First-principles data

1. TlBr<sub>4</sub> (No. 12): r²SCAN+rVV10 volume of the unit cell (Z = 4) 755.4 Å³